Fe$_{3}$Ir$_{3}$Ga$_{2}$ (space group R$\bar{3}$m, No. 166) was studied in r2SCAN (remark: the magnetic order is undecided), where its magnetic moment equals 1.20 μB/atom. Within r2SCAN+U+rVV10, delafossite silver chromium dioxide (space group R$\bar{3}$m, No. 166) is found to have a magnetic moment of 0.00 μB/atom. YBi$_{2}$O$_{4}$Cl (space group P4/mmm, No. 123) was studied in optB86b-vdW, where its magnetic moment equals 0.00 μB/atom. SrIn2 (space group P63/mmc) was studied in r2SCAN, where its magnetic moment equals 0.00 μB/atom. Within r2SCAN, Ta$_{2}$AuC (space group P6$_{3}$/mmc, No. 194) is found to have a magnetic moment of 0.00 μB/atom. RaLaAgCl$_{6}$ (space group P$\bar{6}$, No. 174) was studied in r2SCAN+rVV10, where its magnetic moment equals 0.00 μB/atom. Within r2SCAN+rVV10, caesium hexachloromolybdate(IV) (space group I4/mmm, No. 139) is found to have a magnetic moment of 0.00 μB/atom. Within r2SCAN, CsRbAu$_{2}$ (space group Fm$\bar{3}$m, No. 225) is found to have a magnetic moment of 0.00 μB/atom. Within r2SCAN+rVV10, KBa$_{2}$GdTe$_{4}$ (space group Fmm2, No. 42) is found to have a magnetic moment of 0.00 μB/atom. KAsSe$_{2}$ (space group Cc, No. 9) was studied in r2SCAN+rVV10, where its magnetic moment equals 0.00 μB/atom. LiNiPtGe (space group Pmmm, No. 47) was studied in r2SCAN, where its magnetic moment equals 0.00 μB/atom. Within r2SCAN, Eu$_{3}$BN$_{3}$ (space group P4/mmm, No. 123) is found to have a magnetic moment of 3.00 μB/atom. LiCuZnSi (space group F-43m) was studied in PBE, where its magnetic moment equals 0.00 μB/atom. radium diiodide (space group Pnma, No. 62) was studied in r2SCAN+rVV10, where its magnetic moment equals 0.00 μB/atom. Within r2SCAN, KGdPd$_{6}$ (space group Fm$\bar{3}$m, No. 225) (remark: the magnetic order is undecided) is found to have a magnetic moment of 0.00 μB/atom. Cs$_{2}$NiSnF$_{6}$ (space group Fm$\bar{3}$m, No. 225) was studied in r2SCAN+U, where its magnetic moment equals 0.00 μB/atom. Within r2SCAN, Pt$_{2}$PdSi (space group Cmcm, No. 63) is found to have a magnetic moment of 0.00 μB/atom. Within r2SCAN+D4, NBrCl$_{4}$ (space group R3m, No. 160) is found to have a magnetic moment of 0.00 μB/atom. manganese(II) chromate (space group Cmcm, No. 63) was studied in PBE+U, where its magnetic moment equals 0.83 μB/atom. When Mn0.5Cr0.5O2 (alloy, orthorhombically distorted rutile, CaCl2 type, Pnnm) is measured, the saturation moment per atom is 0.107 μB. Within r2SCAN, TiCrRu2As2 (space group R3m) is found to have a magnetic moment of 0.00 μB/atom. Within r2SCAN, Tc$_{2}$FeGe (space group Fm$\bar{3}$m, No. 225) is found to have a magnetic moment of 0.00 μB/atom. LiCo$_{3}$B$_{2}$ (space group P6/mmm, No. 191) was studied in PBE, where its magnetic moment equals 0.05 μB/atom. Zr2Bi (space group I4/mmm) was studied in r2SCAN+rVV10, where its magnetic moment equals 0.00 μB/atom. iron(III) tellurate (space group Cm, No. 8) was studied in r2SCAN+rVV10, where its magnetic moment equals 0.00 μB/atom. SrAu$_{2}$F$_{8}$ (space group I4/m, No. 87) was studied in r2SCAN, where its magnetic moment equals 0.00 μB/atom. Within r2SCAN, sodium trioxovanadate(V) (space group R$\bar{3}$, No. 148) is found to have a magnetic moment of 0.00 μB/atom. Mg2SiO4 (space group Imma) was studied in r2SCAN, where its magnetic moment equals 0.00 μB/atom. Tl2MnCr2O6 (space group C2/c) was studied in r2SCAN+rVV10 (remark: the magnetic order is undecided), where its magnetic moment equals 0.00 μB/atom. Within r2SCAN, CsVO$_{2}$(SeO$_{3}$) (space group P2$_{1}$, No. 4) is found to have a magnetic moment of 0.00 μB/atom. KPd$_{2}$Br$_{4}$Cl (space group Cc, No. 9) was studied in r2SCAN+rVV10, where its magnetic moment equals 0.00 μB/atom. Na$_{2}$MgP (space group P4/nmm, No. 129) was studied in PBEsol, where its magnetic moment equals 0.00 μB/atom. Within r2SCAN+U, Ba$_{2}$MnTcO$_{6}$ (space group P$\bar{6}$m2, No. 187) is found to have a magnetic moment of 0.00 μB/atom.